First-principles data

Na₃BeAlSi₂O₈ in No. 18
functional: r²SCAN
electronic permittivity: 2.39
ionic permittivity: 3.32
refractive index: 1.55
birefringence: 0.005
reflectance below the gap: 0.046
electronic polarisability: 13.5 Å³ per formula unit

HgV₂(P₂O₇)₂ in No. 2
functional: HSE
electronic permittivity: 3.08
refractive index: 1.75
birefringence: 0.103
reflectance below the gap: 0.075
electronic polarisability: 25.5 Å³ per formula unit

TiV₂O₇ in No. 5
functional: r2SCAN+U
electronic permittivity: 6.26
lowest optical vibration: -160 cm⁻¹
highest vibration at Γ, with the longitudinal shift: 1061 cm⁻¹
largest principal Born charge of Ti: 10.38 e
largest principal refractive index: 2.63

ZnScInSe₃ in No. 63
functional: r2SCAN and r2SCAN+rVV10
electronic permittivity: 9.27
refractive index: 3.04
birefringence: 0.039
reflectance below the gap: 0.256
electronic polarisability: 25.3 Å³ per formula unit
highest polar longitudinal frequency: 285 cm-1

monoclinic Cu₂SiS₃
functional: r²SCAN
electronic permittivity: 7.90
ionic permittivity: 1.83
refractive index: 2.81
birefringence: 0.080
reflectance below the gap: 0.226
electronic polarisability: 17.4 Å³ per formula unit

Ba₂GaSbS₅ in No. 62
functional: HSE
electronic permittivity: 5.41
refractive index: 2.33
birefringence: 0.078
reflectance below the gap: 0.159
electronic polarisability: 34.3 Å³ per formula unit

chromium niobate in No. 2
functional: HSEsol
electronic permittivity: 5.49
lowest optical vibration at Γ: 96 cm⁻¹
highest vibration at Γ, with the longitudinal shift: 867 cm⁻¹
static birefringence: 2.50
lowest polar vibration: 96 cm⁻¹

Mg₆CdZnO₈ in No. 123
functional: r²SCAN
electronic permittivity: 3.50
ionic permittivity: 10.8
refractive index: 1.87
birefringence: 0.035
reflectance below the gap: 0.092
electronic polarisability: 17.3 Å³ per formula unit

lithium strontium phosphate in No. 159
functional: r²SCAN
electronic permittivity: 2.63
lowest optical vibration at Γ: 73 cm⁻¹
highest vibration at Γ, with the longitudinal shift: 1144 cm⁻¹
mean frequency of the polar vibrations: 201 cm⁻¹

Ba3NiTa2O9 in P-3m1
functional: r2SCAN+U and HSE06
electronic permittivity: 4.34
ionic permittivity: 21.4
refractive index: 2.08
birefringence: 0.015
reflectance below the gap: 0.123
electronic polarisability: 25.6 Å³ per formula unit

Mn4Nb2O9 in P-3c1
functional: r2SCAN+U and HSE06
electronic permittivity: 4.62
ionic permittivity: 13.3
refractive index: 2.15
birefringence: 0.076
reflectance below the gap: 0.133
electronic polarisability: 22.9 Å³ per formula unit

Y3GaS6 in Cmc21
functional: r²SCAN
electronic permittivity: 5.94
ionic permittivity: 6.82
refractive index: 2.44
birefringence: 0.061
reflectance below the gap: 0.175
electronic polarisability: 34.0 Å³ per formula unit

Fe(SeO₄)F in No. 15
functional: r2SCAN+U and HSE06
electronic permittivity: 3.34
ionic permittivity: 6.50
refractive index: 1.83
birefringence: 0.111
reflectance below the gap: 0.086
electronic polarisability: 9.42 Å³ per formula unit

HgGeS in No. 156
functional: HSE
electronic permittivity: 11.3
refractive index: 3.36
birefringence: 0.580
reflectance below the gap: 0.293
electronic polarisability: 13.9 Å³ per formula unit

LaMgAuP₂ in No. 156
functional: r²SCAN
electronic permittivity: 13.8
ionic permittivity: 9.23
refractive index: 3.72
birefringence: 0.121
reflectance below the gap: 0.332
electronic polarisability: 21.1 Å³ per formula unit

AgAlTe2 in Pmn21
functional: r2SCAN and r2SCAN+rVV10
electronic permittivity: 8.85
ionic permittivity: 2.01
refractive index: 2.97
birefringence: 0.046
reflectance below the gap: 0.247
electronic polarisability: 21.1 Å³ per formula unit

Cu₂In₂O₅ in No. 33
functional: HSE
electronic permittivity: 4.38
refractive index: 2.09
birefringence: 0.118
reflectance below the gap: 0.125
electronic polarisability: 13.6 Å³ per formula unit

Co₂(AsO₄)Cl in No. 11
functional: r2SCAN+U and HSE06
electronic permittivity: 3.44
ionic permittivity: 3.73
refractive index: 1.85
birefringence: 0.062
reflectance below the gap: 0.090
electronic polarisability: 12.1 Å³ per formula unit

TbCuTe₂ in No. 156
functional: r2SCANh
electronic permittivity: 9.70
lowest optical vibration at Γ: 67 cm⁻¹
highest vibration at Γ, with the longitudinal shift: 178 cm⁻¹

Ag₂CoScF₇ in No. 74
functional: HSE
electronic permittivity: 2.46
refractive index: 1.57
birefringence: 0.021
reflectance below the gap: 0.049
electronic polarisability: 12.0 Å³ per formula unit

Sr₂Ru₃O₈ in No. 12
functional: HSE06, on the structure from r2SCAN
electronic permittivity: 5.21

La₃CrWO₆S₃ in No. 176
functional: r2SCAN and HSE06
electronic permittivity: 5.74
ionic permittivity: 14.5
refractive index: 2.40
birefringence: 0.188
reflectance below the gap: 0.169
electronic polarisability: 31.4 Å³ per formula unit

NiSb2O4 in P42/mbc
functional: HSE
electronic permittivity: 4.53
refractive index: 2.13
birefringence: 0.058
reflectance below the gap: 0.130
electronic polarisability: 13.7 Å³ per formula unit

La₂Ti₄O₁₁ in No. 15
functional: HSE
electronic permittivity: 4.49
refractive index: 2.12
birefringence: 0.106
reflectance below the gap: 0.129
electronic polarisability: 27.6 Å³ per formula unit

AgPt(SO₄)₂ in No. 12
functional: r2SCAN and HSE06
electronic permittivity: 3.46
ionic permittivity: 4.15
refractive index: 1.86
birefringence: 0.098
reflectance below the gap: 0.090
electronic polarisability: 17.0 Å³ per formula unit

BaAg₂GeSe₂S₂ in No. 5
functional: HSE
electronic permittivity: 6.13
refractive index: 2.48
birefringence: 0.195
reflectance below the gap: 0.180
electronic polarisability: 29.9 Å³ per formula unit

TlSn₂Br₅ in No. 140
functional: HSE
electronic permittivity: 5.48
refractive index: 2.34
birefringence: 0.203
reflectance below the gap: 0.161
electronic polarisability: 35.0 Å³ per formula unit

Sc2V2O7 in P-1
functional: HSE
electronic permittivity: 4.74
refractive index: 2.18
birefringence: 0.362
reflectance below the gap: 0.137
electronic polarisability: 18.6 Å³ per formula unit

BaZnP2O7 in P-1
functional: revPBE+D3
electronic permittivity: 3.01

Ag₈SF₆ in No. 148
functional: HSE
electronic permittivity: 4.63
refractive index: 2.15
birefringence: 0.106
reflectance below the gap: 0.134
electronic polarisability: 31.2 Å³ per formula unit

BiFe2ScO6 in R3
functional: HSE
electronic permittivity: 5.82
refractive index: 2.41
birefringence: 0.099
reflectance below the gap: 0.171
electronic polarisability: 17.2 Å³ per formula unit

SrCaNiF₆ in No. 163
functional: r2SCAN+U and HSE06
electronic permittivity: 2.06
ionic permittivity: 5.89
refractive index: 1.43
birefringence: 0.025
reflectance below the gap: 0.032
electronic polarisability: 8.56 Å³ per formula unit